Simulation summary

[r²SCAN+rVV10] Ni2PdFe2Mn (P4/mmm) (remark: another spin order may be lower): magnetic moment per formula unit = 11.66 μB
[r²SCAN+U+rVV10] VLi2F6 (R-3) (remark: the magnetic order is undecided): magnetic moment per formula unit = 1.00 μB
[DFT (r2SCAN)] CsSnF3 (R3m): net moment = 0.00 μB/formula unit
[DFT-PBEsol] RuScCa2O6 (Fm-3m) (remark: not the ground state): net magnetic moment = 2.15 μB per formula unit